First-principles data

Within r2SCAN meta-GGA, CaIrSb2 (space group P4/nmm) is found to have a ρλ along the worst axis of 52.1 ×10⁻¹⁶ Ω m².

Within r2SCAN meta-GGA, CePd2Al8 (space group C2/m, monoclinic) is found to have a ρλ along the worst axis of 35.4 ×10⁻¹⁶ Ω m².

Ni5RhZn6 (space group Cmmm) was studied in r2SCAN meta-GGA, where its ρλ along the worst axis equals 13.5 ×10⁻¹⁶ Ω m².

Within r2SCAN+rVV10, Y8P3Te4S (space group R-3m, rhombohedral) is found to have a ρλ along the worst axis of 53.1 ×10⁻¹⁶ Ω m².

Within r2SCAN meta-GGA, Mg4BiSbN (space group Cmcm) is found to have a ρλ along the worst axis of 31.6 ×10⁻¹⁶ Ω m².

Ca2PaPuN4 (space group P2/m, monoclinic) was studied in r2SCAN meta-GGA, where its ρλ along the worst axis equals 266 ×10⁻¹⁶ Ω m² and its charge-current spin polarization Pj equals 98 %.

Ag3FeBr2F6 (space group C2, monoclinic) was studied in r2SCAN+U, where its ρλ along the worst axis equals 233 ×10⁻¹⁶ Ω m² and its charge-current spin polarization Pj equals 100 %.

Within r2SCAN+rVV10, V2MoS6 (space group C2/m) is found to have a ρλ along the worst axis of 241 ×10⁻¹⁶ Ω m².

Within r2SCAN meta-GGA, Y2RhPt3Si4 (space group P-4m2, tetragonal) is found to have a ρλ along the worst axis of 22.1 ×10⁻¹⁶ Ω m².

Within r2SCAN+rVV10, La4SbPSe2 (space group P2/m) is found to have a ρλ along the worst axis of 25.1 ×10⁻¹⁶ Ω m².

Mo2Mn3Si (space group P63/mmc, hexagonal) was studied in r2SCAN meta-GGA, where its ρλ along the worst axis equals 28.4 ×10⁻¹⁶ Ω m².

Within r2SCAN+rVV10, LaGaBi2 (space group P4/mmm) is found to have a ρλ along the worst axis of 19.2 ×10⁻¹⁶ Ω m².